Calculated properties

Task: estimate the LDA result for Sn₃TeSeS₂ [P1̄] (remark: doubtful: it includes the strain energy of another functional's geometry).
Answer: energy of mixing from Sn3Te2S2 and Sn3Se2S2 in the C2/m structure 7.387 meV/atom